Formula	Space group	Case	Method	Largest eigenvalue of the κ_l tensor at 300 K (Peierls–Boltzmann equation, DFT-PBEsol) [W/m·K]	κ_l,avg (300 K, isotopically pure, BTE, PBEsol) [W/m·K]	Four-phonon scattering fraction for heat-carrying phonons at 300 K (BTE, PBEsol) [%]	Λ_50 (PBEsol phonon BTE, 300 K) [nm]	Phonon thermal conductivity in the a direction at 300 K from the BTE with PBEsol force constants [W/m·K]	Lattice thermal conductivity along the b axis at 300 K from the Boltzmann transport equation with PBEsol [W/m·K]
Sc2TeS2	Immm, no. 71	temperature: 300	DFT-PBEsol	5.93	4.74	24.6	17.4	5.08	5.93
Ag2CdSiTe4	I-42m, no. 121	temperature: 300	DFT-PBEsol	1.27	1.23	26.5	42.8	1.27	1.27